Simulation summary

1. GeSi2N4 (R3m): GGA-PBEsol cell volume V (hexagonal axes) 370.6 Å³, number of formula units Z 6
2. Nb4Si3 (C2/c): r²SCAN cell volume V (140 atoms) 2220 Å³
3. GeSi7 (P21): r2SCAN+rVV10 cell volume V 985.0 Å³, number of formula units Z 6, volume per atom 20.52 Å³
4. Sn2PtNiLa (P4/nmm): TM cell volume V 208.1 Å³, number of atoms in the cell 10
5. BiLuO4 (P2/c): HSE (remark: doubtful) cell volume V (Z = 2) 151.2 Å³
6. Fe3Mn (P63/mmc): OFR2 (remark: doubtful) cell volume V (Z = 2) 79.25 Å³
7. Pd2IBrCl2 (Pc): r2SCAN+rVV10 cell volume V 303.8 Å³, number of atoms in the cell 12
8. WNb3Ta2C6 (C2/m): GGA-PBEsol cell volume V (Z = 2) 260.0 Å³
9. VMn2O5 (Pnma): HSE cell volume V (32 atoms) 390.7 Å³
10. Al2ZnSe2S2 (P-42m): GGA-PBEsol (remark: doubtful) cell volume V (Z = 2) 303.9 Å³
11. CuLaSb (P63/mmc): GGA-PBEsol cell volume V 285.3 Å³, number of atoms in the cell 12
12. CuYSe2 (P21/c): r²SCAN cell volume V (16 atoms) 338.4 Å³, volume per atom 21.15 Å³
13. copper tantalum telluride (I-4c2): r²SCAN cell volume V (Z = 4) 870.1 Å³, volume per atom 27.19 Å³
14. tulameenite (CuPt2Fe): EAM (force field) (remark: not the ground state) cell volume V (4 atoms) 51.34 Å³
15. SnHf2Te2 (R-3m): r2SCAN+rVV10 cell volume V (hexagonal axes, Z = 3) 418.5 Å³
16. Au2Na2Rb2SbP (Pm): r²SCAN cell volume V 231.7 Å³, number of formula units Z 1, volume per atom 28.96 Å³